Formula & Space group & System & Method & Remark & Result \\
\hline
Ba5 Sb4 & Cmce & point defect C$_{\mathrm{Sb}}$, 8f site at (0, 0.11, 0.61), most favorable growth conditions for the defect & r2SCAN+rVV10 with HSE06 band edges & - & defect formation energy ΔH$_D$,q (q = +1, E$_F$ = E$_V$) 4.26 eV; defect formation energy ΔH$_D$,q (q = 0, E$_F$ = E$_V$) 3.86 eV; defect formation energy ΔH$_D$,q (q = -1, E$_F$ = E$_V$) 4.32 eV \\
titanite-type CaGe$_2$O$_5$ & C2/c & point defect V$_{\mathrm{Ge}}$, Wyckoff position 4e (0, 0.69, 0.25), at the chemical potential limit most favorable to the defect & r2SCAN with HSE06 band edges & - & defect formation energy ΔH$_D$,q (q = -2, E$_F$ = E$_V$) 10.43 eV; defect formation energy ΔH$_D$,q (q = -3, E$_F$ = E$_V$) 13.26 eV; defect formation energy ΔH$_D$,q (q = -4, E$_F$ = E$_V$) 16.54 eV \\
H10 Mg3 Rb4 & Cmce & point defect Li$_{\mathrm{Mg}}$, 4a site (0, 0, 0), in equilibrium with the host's decomposition products & r2SCAN with HSE06 band edges & - & defect formation energy ΔH$_D$,q (q = +1, E$_F$ = E$_V$) -0.69 eV; defect formation energy ΔH$_D$,q (q = -1, E$_F$ = E$_V$) 3.49 eV \\
Cu2 Hg1 S2 Se2 Si1 & Fmm2 & point defect F$_{\mathrm{Se}}$, Δμ at the growth limit of lowest defect ΔH$_f$ & r2SCAN with HSE06 band edges & further charges may be stable & defect formation energy ΔH$_D$,q (q = +1, E$_F$ = E$_V$) 0.39 eV; defect formation energy ΔH$_D$,q (q = -1, E$_F$ = E$_V$) 2.99 eV \\
defect chalcopyrite zinc thiogallate & I$\bar{4}$ & point defect Al$_{\mathrm{Zn}}$, Δμ at the growth limit of lowest defect ΔH$_f$ & r2SCAN with HSE06 band edges & - & defect formation energy ΔH$_D$,q (q = +1, E$_F$ = E$_V$) -1.89 eV; defect formation energy ΔH$_D$,q (q = -1, E$_F$ = E$_V$) 4.89 eV \\
H7 Li1 Mg2 Ru1 & P6$_3$/mmc & point defect V$_{\mathrm{Mg}}$, in equilibrium with the competing phases the host would decompose into & r2SCAN with HSE06 band edges & further charges may be stable & defect formation energy ΔH$_D$,q (q = 0, E$_F$ = E$_V$) 2.43 eV; defect formation energy ΔH$_D$,q (q = -2, E$_F$ = E$_V$) 8.17 eV \\
chalcopyrite zinc tin nitride & - & point defect N$_{\mathrm{i}}$, in equilibrium with the competing phases the host would decompose into & r2SCAN with HSE06 band edges & further charges may be stable & defect formation energy ΔH$_D$,q (q = +3, E$_F$ = E$_V$) 1.72 eV; defect formation energy ΔH$_D$,q (q = +2, E$_F$ = E$_V$) 1.60 eV; defect formation energy ΔH$_D$,q (q = +1, E$_F$ = E$_V$) 2.36 eV \\
Cu1 Dy3 Ge1 Se7 & P6$_3$ & point defect F$_{\mathrm{Se}}$, 6c site at fractional coordinates (0.11, 0.26, 0.45), growth optimized for forming this defect & r2SCAN with HSE06 band edges & - & defect formation energy ΔH$_D$,q (q = +1, E$_F$ = E$_V$) 0.65 eV \\
YAl3N4 & Cm & Y vacancy, in the growth that favours it most & r2SCAN with HSE06 band edges & further charges may be stable & defect formation energy ΔH$_D$,q (q = +1, E$_F$ = E$_V$) 1.63 eV; defect formation energy ΔH$_D$,q (q = 0, E$_F$ = E$_V$) 2.97 eV; defect formation energy ΔH$_D$,q (q = -1, E$_F$ = E$_V$) 5.26 eV; defect formation energy ΔH$_D$,q (q = -2, E$_F$ = E$_V$) 8.26 eV; defect formation energy ΔH$_D$,q (q = -3, E$_F$ = E$_V$) 11.30 eV \\
MgSiAsP & I212121 & Al on Mg's site, in the growth that favours it most & r2SCAN with HSE06 band edges & - & defect formation energy ΔH$_D$,q (q = +1, E$_F$ = E$_V$) -0.61 eV; defect formation energy ΔH$_D$,q (q = 0, E$_F$ = E$_V$) 1.23 eV \\
Cu3GaAl2Se6 & C2 & Si on Al's site, site 2a at 0 0.5 0, in the growth that favours it most & r2SCAN with HSE06 band edges & further charges may be stable & defect formation energy ΔH$_D$,q (q = +1, E$_F$ = E$_V$) -0.28 eV; defect formation energy ΔH$_D$,q (q = 0, E$_F$ = E$_V$) 1.54 eV; defect formation energy ΔH$_D$,q (q = -1, E$_F$ = E$_V$) 3.21 eV \\
alpha-aluminum arsenate & - & point defect Mo$_{\mathrm{As}}$, Δμ at the growth limit of lowest defect ΔH$_f$ & r2SCAN with HSE06 band edges & - & defect formation energy ΔH$_D$,q (q = +1, E$_F$ = E$_V$) -2.61 eV; defect formation energy ΔH$_D$,q (q = 0, E$_F$ = E$_V$) 1.72 eV; defect formation energy ΔH$_D$,q (q = -1, E$_F$ = E$_V$) 8.07 eV \\
wurtzite GaAs & P63mc & Sn on Ga's site, in the growth that favours it most & r2SCAN with HSE06 band edges & - & defect formation energy ΔH$_D$,q (q = +1, E$_F$ = E$_V$) -0.24 eV; defect formation energy ΔH$_D$,q (q = 0, E$_F$ = E$_V$) 1.10 eV; defect formation energy ΔH$_D$,q (q = -1, E$_F$ = E$_V$) 2.73 eV \\
Ca1 O4 Y2 & Cmcm & point defect N$_{\mathrm{O}}$, 4a site, fractional coordinates 0, 0, 0, growth limit where the defect forms most readily & r2SCAN with HSE06 band edges & - & defect formation energy ΔH$_D$,q (q = 0, E$_F$ = E$_V$) 1.80 eV; defect formation energy ΔH$_D$,q (q = -1, E$_F$ = E$_V$) 3.86 eV \\
F6 Pd1 Zn1 & R$\bar{3}$ & point defect Pd$_{\mathrm{Zn}}$, Δμ at the growth limit of lowest defect ΔH$_f$ & r2SCAN with HSE06 band edges & further charges may be stable & defect formation energy ΔH$_D$,q (q = +2, E$_F$ = E$_V$) -2.79 eV; defect formation energy ΔH$_D$,q (q = +1, E$_F$ = E$_V$) -1.79 eV; defect formation energy ΔH$_D$,q (q = 0, E$_F$ = E$_V$) 0.06 eV \\
NaInSnS4 & I-4 & F on S's site, in the growth that favours it most & r2SCAN+rVV10 with HSE06 band edges & further charges may be stable & defect formation energy ΔH$_D$,q (q = +1, E$_F$ = E$_V$) -0.86 eV; defect formation energy ΔH$_D$,q (q = 0, E$_F$ = E$_V$) 1.30 eV; defect formation energy ΔH$_D$,q (q = -1, E$_F$ = E$_V$) 3.32 eV; defect formation energy ΔH$_D$,q (q = -2, E$_F$ = E$_V$) 6.62 eV; defect formation energy ΔH$_D$,q (q = -3, E$_F$ = E$_V$) 9.99 eV \\
Os2Si3 & Pbcn & Ge on Si's site, site 8d at 0.13 0.4 0.4, in the growth that favours it most & r2SCAN with HSE06 band edges & - & defect formation energy ΔH$_D$,q (q = 0, E$_F$ = E$_V$) -0.10 eV \\
ternary skutterudite Ge$_3$Ir$_2$S$_3$ & - & point defect H$_{\mathrm{i}}$, Δμ at the growth limit of lowest defect ΔH$_f$ & r2SCAN with HSE06 band edges & - & defect formation energy ΔH$_D$,q (q = +1, E$_F$ = E$_V$) 1.29 eV; defect formation energy ΔH$_D$,q (q = -1, E$_F$ = E$_V$) 1.78 eV \\
ordered Hg$_{0.125}$Cd$_{0.875}$Te & F$\bar{4}$3m & point defect In$_{\mathrm{Cd}}$, Wyckoff position 24g (0.0, 0.25, 0.25), chemical potential limit giving the lowest defect formation energy & r2SCAN+rVV10 with HSE06 band edges & - & defect formation energy ΔH$_D$,q (q = +1, E$_F$ = E$_V$) -0.61 eV; defect formation energy ΔH$_D$,q (q = 0, E$_F$ = E$_V$) 0.66 eV; defect formation energy ΔH$_D$,q (q = -1, E$_F$ = E$_V$) 2.65 eV \\
ordered Ga$_{1.5}$Al$_{0.5}$O$_3$ & P$\bar{1}$ & point defect Ga$_{\mathrm{i}}$, Δμ at the growth limit of lowest defect ΔH$_f$ & r2SCAN with HSE06 band edges & - & defect formation energy ΔH$_D$,q (q = +3, E$_F$ = E$_V$) -4.97 eV; defect formation energy ΔH$_D$,q (q = +1, E$_F$ = E$_V$) 2.19 eV; defect formation energy ΔH$_D$,q (q = 0, E$_F$ = E$_V$) 6.78 eV \\
ZnAs & Pbca & Sn on As's site, in the growth that favours it most & r2SCAN with HSE06 band edges & - & defect formation energy ΔH$_D$,q (q = 0, E$_F$ = E$_V$) 1.54 eV; defect formation energy ΔH$_D$,q (q = -1, E$_F$ = E$_V$) 1.55 eV \\
Ba1 La2 O4 & Fd$\bar{3}$m & point defect O$_{\mathrm{i}}$, Δμ at the growth limit of lowest defect ΔH$_f$ & r2SCAN with HSE06 band edges & - & defect formation energy ΔH$_D$,q (q = +2, E$_F$ = E$_V$) 0.59 eV; defect formation energy ΔH$_D$,q (q = +1, E$_F$ = E$_V$) 0.37 eV; defect formation energy ΔH$_D$,q (q = 0, E$_F$ = E$_V$) 1.00 eV; defect formation energy ΔH$_D$,q (q = -1, E$_F$ = E$_V$) 3.56 eV; defect formation energy ΔH$_D$,q (q = -2, E$_F$ = E$_V$) 5.60 eV \\
Ga4As3P & P-43m & As on Ga's site, in the growth that favours it most & r2SCAN with HSE06 band edges & further charges may be stable & defect formation energy ΔH$_D$,q (q = +2, E$_F$ = E$_V$) 0.50 eV; defect formation energy ΔH$_D$,q (q = +1, E$_F$ = E$_V$) 0.93 eV; defect formation energy ΔH$_D$,q (q = 0, E$_F$ = E$_V$) 1.75 eV \\
Mg3HgS4 & Pmn21 & Al on Mg's site, site 2a at 0 0.17 0, in the growth that favours it most & r2SCAN with HSE06 band edges & further charges may be stable & defect formation energy ΔH$_D$,q (q = +1, E$_F$ = E$_V$) -1.87 eV; defect formation energy ΔH$_D$,q (q = 0, E$_F$ = E$_V$) 0.90 eV; defect formation energy ΔH$_D$,q (q = -1, E$_F$ = E$_V$) 4.33 eV; defect formation energy ΔH$_D$,q (q = -2, E$_F$ = E$_V$) 7.82 eV; defect formation energy ΔH$_D$,q (q = -3, E$_F$ = E$_V$) 10.96 eV \\
bromellite (beryllium oxide) & - & point defect Cu$_{\mathrm{Be}}$, Δμ at the growth limit of lowest defect ΔH$_f$ & r2SCAN with HSE06 band edges & - & defect formation energy ΔH$_D$,q (q = +2, E$_F$ = E$_V$) -0.03 eV; defect formation energy ΔH$_D$,q (q = +1, E$_F$ = E$_V$) 0.27 eV; defect formation energy ΔH$_D$,q (q = 0, E$_F$ = E$_V$) 1.99 eV; defect formation energy ΔH$_D$,q (q = -1, E$_F$ = E$_V$) 6.14 eV; defect formation energy ΔH$_D$,q (q = -3, E$_F$ = E$_V$) 24.82 eV \\
β-barium hexafluorozirconate & - & point defect K$_{\mathrm{Ba}}$, Δμ at the growth limit of lowest defect ΔH$_f$ & r2SCAN with HSE06 band edges & further charges may be stable & defect formation energy ΔH$_D$,q (q = +1, E$_F$ = E$_V$) 1.37 eV; defect formation energy ΔH$_D$,q (q = 0, E$_F$ = E$_V$) 0.67 eV; defect formation energy ΔH$_D$,q (q = -1, E$_F$ = E$_V$) 3.19 eV \\
O3-NaRhO$_2$ & - & point defect N$_{\mathrm{O}}$, Δμ at the growth limit of lowest defect ΔH$_f$ & r2SCAN with HSE06 band edges & - & defect formation energy ΔH$_D$,q (q = -1, E$_F$ = E$_V$) 3.40 eV \\
FeSi2 & Cmce & C on Si's site, site 16g at 0.13 0.04 0.73, in the growth that favours it most & r2SCAN with HSE06 band edges & - & defect formation energy ΔH$_D$,q (q = +2, E$_F$ = E$_V$) 3.20 eV; defect formation energy ΔH$_D$,q (q = +1, E$_F$ = E$_V$) 2.95 eV; defect formation energy ΔH$_D$,q (q = 0, E$_F$ = E$_V$) 3.34 eV \\
aluminum arsenide & - & point defect H$_{\mathrm{i}}$, Δμ at the growth limit of lowest defect ΔH$_f$ & r2SCAN with HSE06 band edges & - & defect formation energy ΔH$_D$,q (q = +1, E$_F$ = E$_V$) 1.11 eV; defect formation energy ΔH$_D$,q (q = -1, E$_F$ = E$_V$) 3.17 eV \\
Bi2 O10 Se3 & C2/c & point defect N$_{\mathrm{O}}$, 8f position, fractional coordinates 0.21, 0.4, 0.02, with the compound's decomposition products as reservoirs & r2SCAN with HSE06 band edges & - & defect formation energy ΔH$_D$,q (q = +3, E$_F$ = E$_V$) -0.18 eV; defect formation energy ΔH$_D$,q (q = +2, E$_F$ = E$_V$) 1.32 eV; defect formation energy ΔH$_D$,q (q = 0, E$_F$ = E$_V$) 5.02 eV; defect formation energy ΔH$_D$,q (q = -1, E$_F$ = E$_V$) 6.49 eV \\
α-germanium telluride & R3m & point defect Hf$_{\mathrm{Ge}}$, Δμ at the growth limit of lowest defect ΔH$_f$ & r2SCAN+rVV10 with HSE06 band edges & further charges may be stable & defect formation energy ΔH$_D$,q (q = +2, E$_F$ = E$_V$) 1.18 eV; defect formation energy ΔH$_D$,q (q = +1, E$_F$ = E$_V$) 1.90 eV; defect formation energy ΔH$_D$,q (q = 0, E$_F$ = E$_V$) 2.63 eV \\
Hf3SiO8 & I-42m & Hf vacancy, site 4d at 0 0.5 0.25, in the growth that favours it most & r2SCAN with HSE06 band edges & further charges may be stable & defect formation energy ΔH$_D$,q (q = +1, E$_F$ = E$_V$) 5.97 eV; defect formation energy ΔH$_D$,q (q = 0, E$_F$ = E$_V$) 7.39 eV; defect formation energy ΔH$_D$,q (q = -1, E$_F$ = E$_V$) 9.06 eV; defect formation energy ΔH$_D$,q (q = -2, E$_F$ = E$_V$) 10.86 eV; defect formation energy ΔH$_D$,q (q = -3, E$_F$ = E$_V$) 12.43 eV; defect formation energy ΔH$_D$,q (q = -4, E$_F$ = E$_V$) 14.14 eV \\